1T-TaSe2 (P-3m1) / PBE+D3(BJ) / unit cell volume: 62.85 Å³ / number of atoms in the cell: 3
CoNiPt2 (P-6m2) / MACE-MPA-0 (machine-learned potential) / unit cell volume: 109.5 Å³ / number of atoms in the cell: 8
W3SiN6 (No. 164) / DFT-r2SCAN / unit cell volume: 201.8 Å³ / number of atoms in the cell: 20
Ti3Nb2N5 (No. 139) / DFT-r2SCAN / unit cell volume (20 atoms): 201.1 Å³
NiCo3Fe4Si16 (No. 123) / DFT-r2SCAN / unit cell volume (24 atoms): 304.6 Å³
MoHfS5 (No. 6) / DFT-PBE / unit cell volume: 169.6 Å³ / number of formula units Z: 1
CdCaTe2O8 (No. 13) / DFT-r2SCAN / unit cell volume: 324.2 Å³ / number of atoms in the cell: 24 / volume per atom: 13.51 Å³
Na6VPS8 (P-4) / DFT-HSE06 / unit cell volume (Z = 1): 348.5 Å³ / volume per atom: 21.78 Å³
CuPt-type GaInP2 / GFN1-xTB (tight binding) / unit cell volume (hexagonal axes): 289.4 Å³ / number of atoms in the cell: 12
Cd3In4 (No. 166) / DFT-PBEsol (remark: doubtful: it relaxed to a cell whose proportions differ from the given one's by over 8%) / unit cell volume (hexagonal axes): 512.5 Å³ / number of atoms in the cell: 21
TaNb3Cr3 (P6mm) / DFT-PBEsol / unit cell volume: 105.6 Å³ / number of formula units Z: 1 / volume per atom: 15.09 Å³
NbCoO3 (No. 148) / DFT-r2SCAN (remark: not the ground state) / unit cell volume (hexagonal axes, 30 atoms): 330.0 Å³ / volume per atom: 11.00 Å³
Nb2ZnGa5 (Cmmm) / DFT-r2SCAN / unit cell volume (16 atoms): 249.4 Å³ / volume per atom: 15.59 Å³
B3AlAsSb3 (No. 156) / HSE12s / unit cell volume: 152.9 Å³ / number of formula units Z: 1
SnPd2CaSb (No. 129) / DFT-r2SCAN / unit cell volume: 221.8 Å³ / number of atoms in the cell: 10
V2OI2 (No. 139) / r2SCAN+rVV10 / unit cell volume (10 atoms): 233.3 Å³ / volume per atom: 23.33 Å³
Hg3CdSe4 (No. 221) / DFT-HSE06 / unit cell volume (8 atoms): 187.0 Å³
BaHgF4 (I41/amd) / r2SCAN+rVV10 / unit cell volume (Z = 4): 398.2 Å³
Zr2NpPaN4 (No. 10) / DFT-r2SCAN / unit cell volume (Z = 1): 107.8 Å³
Nb4ScLu3Si4 (No. 107) / DFT-PBEsol / unit cell volume (24 atoms): 453.7 Å³
MoPtTe4 (No. 2) / r2SCAN+rVV10 / unit cell volume: 620.9 Å³ / number of atoms in the cell: 24 / volume per atom: 25.87 Å³
CaMnBi2 (P4/nmm) / MACE-MPA-0 (machine-learned potential) (remark: not the ground state) / unit cell volume (8 atoms): 224.7 Å³ / volume per atom: 28.09 Å³
Fe6LiGe4 (No. 166) / DFT-PBEsol (remark: not the ground state) / unit cell volume (hexagonal axes): 403.3 Å³ / number of formula units Z: 3
In4CuAg (No. 97) / DFT-PBE / unit cell volume: 261.5 Å³ / number of atoms in the cell: 12
CuCa4Sr4Li11P4N16 (No. 1) / DFT-HSE06 / unit cell volume: 486.4 Å³ / number of atoms in the cell: 40
In3BP2As2 (Amm2) / DFT-r2SCAN / unit cell volume (Z = 2): 371.2 Å³
Sn2GaLa2Ge (No. 187) / PET-OMat-S (machine-learned potential) / unit cell volume (Z = 1): 164.0 Å³
LiSm2Ni2 (P4/mbm) / DFT-PBEsol / unit cell volume: 198.2 Å³ / number of formula units Z: 2
Er4Pt3 (R-3m) / DFT-r2SCAN / unit cell volume (hexagonal axes, 21 atoms): 476.3 Å³ / volume per atom: 22.68 Å³
Al2In4As3Sb3 (No. 156) / AM05 / unit cell volume: 357.8 Å³ / number of atoms in the cell: 12
TaSe2H (No. 8) / HSE06+D3 / unit cell volume: 135.0 Å³ / number of formula units Z: 2
half-Heusler ScPtSb (F-43m) / DFT-r2SCAN / unit cell volume (Z = 4): 256.3 Å³